Task: estimate the SCAN+rVV10 result for orthorhombic V2SSe3 in Pmn2_1 (keeping the Sn2SSe3 lattice).
Answer: density of states N(E) averaged over approximately EF ± 0.4 eV 0.559 states/eV per atom, near-EF spin polarization 47.46 % and maximum spin magnetic moment on a single atom 1.698 Bohr magnetons

Task: estimate the DFT-r2SCAN result for Pr5Ni6In11 in Cmmm.
Answer: intraband plasma frequency 2.07 eV, root-mean-square Fermi velocity 3.15 ×10⁵ m/s, ρλ 39.6 ×10⁻¹⁶ Ω m², smallest intraband plasma frequency 1.30 eV, ωp,max 3.01 eV and product of bulk resistivity and mean free path (ρ0λ) along the optimal axis 20.9 ×10⁻¹⁶ Ω m²

Task: estimate the HISS result for Ta2Nb7 in C2/m.
Answer: theoretical band-gap energy 0.00 eV

Q: What does r²SCAN with spin–orbit coupling give for negative charge carriers (e⁻) in monoclinic SnW2O8 in P2/c?
A: The maximum PF/τ at 300 K is 4.7 ×10¹⁰ W/(m K² s), the maximum PF/τ at 600 K is 13 ×10¹⁰ W/(m K² s) and the maximum PF/τ at 900 K is 19 ×10¹⁰ W/(m K² s).

Q: What does r²SCAN+rVV10 give for monoclinic C11H14N2O5 in P2_1?
A: The B/G ratio is 1.72, the P-wave velocity VP is 3.70 km/s, the sound velocity vT (shear mode) is 2.12 km/s, the Debye-averaged speed of sound is 2.35 km/s, the Debye temperature is 339 K and the minimum lattice thermal conductivity κ_min is 1.0 W/m·K.

Q: What does r²SCAN with spin–orbit coupling give for cubic Mg3BiN in Pm-3m (remark: The undoped crystal's own electrons and holes change the coefficient by 10 μV/K or more up to 10¹⁸ per cm³ at 900 K, and the second set's often at heavier doping and lower temperature too. Those values hang on the gap, and on giving electrons and holes the same relaxation time. r2SCAN usually makes a gap too narrow. HSE06 gives these bands a gap of 0.80 eV)?
A: The ni(600 K) is 2.6e+16 cm⁻³ and the ni(900 K) is 5.2e+17 cm⁻³.

Q: What does DFT-r2SCAN give for Mg6ZnSn in Amm2?
A: The enthalpy of formation is -0.02 eV atom⁻¹.

Q: What does AM05 give for tetragonal Ca2Pt7CuP3 in I-4m2?
A: The density of states N(E) averaged over approximately EF ± 0.4 eV is 0.447 states/eV per atom.

Q: What does DFT-r2SCAN give for Sr3CuPtO6 in C2/c (at 300 K)?
A: The intragrain lattice thermal conductivity along a for a grain size of 100 nm is 3.9 W/m·K, the lattice contribution to the thermal conductivity along b within one grain of size 100 nm is 2.7 W/m·K and the single-grain lattice thermal conductivity κl (c axis, 100 nm grain) is 4.3 W/m·K.

Task: estimate the DFT-r2SCAN result for tetragonal MgNi2Zn in I4/mmm.
Answer: unscreened Drude plasma frequency ħω_p 6.01 eV, smallest eigenvalue of the unscreened plasma frequency tensor 5.07 eV, position of the lowest plasmon resonance 14.74 eV, Q_LSP (−ε′/ε″) at 633 nm 0.60, solar absorptance of an opaque sample 37 % and visible light transmittance of a 10 nm film 36 %

Q: What does DFT-r2SCAN give for tetragonal Hf4ZnGa10Al in P4mm?
A: The atomic volume is 16.6 Å³ per atom.

Q: What does DFT-r2SCAN give for tetragonal Ba2Cu2CoO2S2 in I4/mmm?
A: The effective mass of conduction electrons within the a–b plane is 4.3 m_0 and the electron effective mass along c is 4.8 m_0.